AlNi₃Mg₂ (P6₃/mmc) by DFT-r2SCAN => wavelength of the reflectance dip 430 nm, R at the reflectance dip 43 %
AuAg₂SbTe₄ (P2/m) by r²SCAN+rVV10 => wavelength of the reflectance dip 650 nm, R at the reflectance dip 57 %
Ca₄P (Pm3̄m) by r²SCAN+rVV10 => wavelength of the reflectance dip 420 nm, R at the reflectance dip 32 %
Fe7Ir (I4/mmm) by DFT-r2SCAN => wavelength of the reflectance dip 430 nm, R at the reflectance dip 49 %
AlTi₄GeC₂ (P6̄m2) by DFT-r2SCAN => wavelength of the reflectance dip 410 nm, R at the reflectance dip 43 %
Rh₄ScLa₂Si₃ (P4̄m2) by DFT-r2SCAN => wavelength of the reflectance dip 440 nm, R at the reflectance dip 42 %
La2PtAg (P21/m) by DFT-r2SCAN => wavelength of the reflectance dip 400 nm, R at the reflectance dip 34 %
RhCo₃Zr₄ (R3̄m) by DFT-r2SCAN => wavelength of the reflectance dip 540 nm, R at the reflectance dip 45 %
PbFe(BO3)2 (R-3) by r²SCAN+U => wavelength of the reflectance dip 470 nm, R at the reflectance dip 13 %
Ni₂SrGeP (I4mm) by DFT-r2SCAN => wavelength of the reflectance dip 440 nm, R at the reflectance dip 33 %
Zn₄YCa₃ (P4/mmm) by DFT-r2SCAN => wavelength of the reflectance dip 580 nm, R at the reflectance dip 45 %
Au₄ScY₃ (P4/mmm) by DFT-r2SCAN => wavelength of the reflectance dip 460 nm, R at the reflectance dip 29 %